Cl6CrCs2K (Fm-3m, cubic) was studied in HSE06, where its birefringence Δn (λ = 193 nm, HSE06 bands) equals 0.009 and its HSE06 refractive index at 193 nm equals 2.09.